crystal  space group  method  remark  result
LuIrZnSn  F-43m  r2SCAN meta-GGA  -  cell volume V 288.8 Å³; number of atoms in the cell 16; volume per atom 18.05 Å³
InAl3As4  P1  HSE06 hybrid DFT  -  cell volume V 193.5 Å³; number of formula units Z 1; volume per atom 24.18 Å³
GaIn₃As₄  R3m  MACE-MPA-0 (machine-learned potential)  -  cell volume V (hexagonal axes) 679.6 Å³; number of atoms in the cell 24
Co₂FeGa  Fm-3m  r2SCAN meta-GGA  -  cell volume V 182.5 Å³; number of formula units Z 4
Pt2PdSn  P4/mmm  r2SCAN+SOC  -  cell volume V (4 atoms) 64.64 Å³; volume per atom 16.16 Å³
Pb₃Cd₂S₂Se₃  R3m  HSE06 hybrid DFT  -  cell volume V (hexagonal axes, 30 atoms) 766.9 Å³
NbMo2C2N  Amm2  PET-OMat-S (machine-learned potential)  -  cell volume V 128.3 Å³; number of formula units Z 2; volume per atom 10.69 Å³
Lu₅Si₃  P6₃/mcm  DFT (PBEsol)  -  cell volume V 347.0 Å³; number of atoms in the cell 16
RbP₃  I4/mcm  MACE-MPA-0 (machine-learned potential)  doubtful: it relaxed to a cell whose proportions differ from the given one's by over 8%  cell volume V (Z = 4) 513.1 Å³
Sr₂ZrMoO₆  P4/mmm  DFT (PBEsol)  -  cell volume V 131.7 Å³; number of formula units Z 1
Sr₂CuS₃  Immm  HSE12  -  cell volume V (Z = 2) 282.9 Å³; volume per atom 23.57 Å³
calcium thioaluminate  Cccm  PET-OMat-S (machine-learned potential)  -  cell volume V (Z = 4) 626.1 Å³
cubic perovskite caesium calcium fluoride  -  PET-OMat-S (machine-learned potential)  -  cell volume V (5 atoms) 96.19 Å³
211 MAX phase Nb₂CAl  -  DFT (PBEsol)  -  cell volume V 114.5 Å³; number of atoms in the cell 8
Ti₂Pd₂InGa  P-6m2  PET-OMAD-S (machine-learned potential)  -  cell volume V (6 atoms) 95.18 Å³; volume per atom 15.86 Å³
Au₂AgZn  P4/mmm  DFT (PBEsol)  -  cell volume V 64.21 Å³; number of formula units Z 1; volume per atom 16.05 Å³
SrCaAg  C2/m  r2SCAN meta-GGA  -  cell volume V 425.7 Å³; number of atoms in the cell 12
NiTeS₂  R-3m  MACE-MPA-0 (machine-learned potential)  -  cell volume V (hexagonal axes) 244.2 Å³; number of atoms in the cell 12; volume per atom 20.35 Å³
CoPdAu₂Sn₄  C2/m  r2SCAN meta-GGA  -  cell volume V (16 atoms) 325.3 Å³
AcFeO₆I  P312  SevenNet-0 (machine-learned potential)  -  cell volume V (9 atoms) 137.9 Å³
K₂ZrTaC₆  Fm-3m  r2SCAN meta-GGA  -  cell volume V (40 atoms) 666.9 Å³; volume per atom 16.67 Å³
α-NaVO3  C2/c  DFT (PBE)  -  cell volume V 594.0 Å³; number of atoms in the cell 40
Zr₂AuCu  Cmmm  DFT (PBEsol)  -  cell volume V 143.2 Å³; number of atoms in the cell 8; volume per atom 17.90 Å³
Na₅In₂SbTe₄S₄  P2  r2SCAN meta-GGA  -  cell volume V (16 atoms) 473.8 Å³; volume per atom 29.61 Å³